Computed values

According to DFT (PBEsol), Sn2SSe [C2/m] has a formation energy of -0.45 eV per atom.
According to r2SCAN+U, monoclinic nickel(II) metavanadate [C2/m] has a formation energy of -2.10 eV per atom.
According to r2SCAN meta-GGA, tetragonal Mo1 Si3 V4 [I4/mcm] has a formation energy of -0.55 eV per atom.
According to LAK, rhombohedral indium trihydroxide [R$\bar{3}$] has a formation energy of -1.45 eV per atom. In the lab, In(OH)3 (Im-3) shows a formation enthalpy of -895 kJ/mol (298 K).
At the r2SCAN+rVV10 level, KAuTe [Pmma] shows a formation energy of -0.72 eV per atom.
At the SCAN+rVV10 level, chalcopyrite cadmium silicon diarsenide [I$\bar{4}$2d] shows a formation energy of -0.15 eV per atom. As measured, CdSiAs2 (I-42d) has a formation enthalpy of -74.5 kJ/mol, or -0.193 eV/atom.
At the r2SCAN meta-GGA level, rhombohedral Ag2 Mg1 Ti4 Zn1 [R$\bar{3}$m] shows a formation energy of 0.06 eV per atom.
According to r2SCAN meta-GGA, tetragonal Hf1 Sn2 V5 [P$\bar{4}$m2] has a formation energy of -0.05 eV per atom.